DFT results

TaIr4Al5 (P4/mmm, no. 123) by r²SCAN => CIELAB lightness L* 77, CIELAB a* 1, CIELAB yellow-blue coordinate b* 8, CIELAB chroma C* 8
Ca3Pt7Zn2 (R-3m, no. 166) by r²SCAN => CIELAB lightness L* 81, CIELAB a* 1, CIELAB yellow-blue coordinate b* 2, CIELAB chroma C* 2
Nb2Pd4Pt (C2/m, no. 12) by r²SCAN => CIELAB lightness L* 79, CIELAB a* 1, CIELAB yellow-blue coordinate b* -3, CIELAB chroma C* 4
Sc4InC2Bi (P-6m2, no. 187) by r²SCAN => CIELAB lightness L* 75, CIELAB a* -2, CIELAB yellow-blue coordinate b* 8, CIELAB chroma C* 8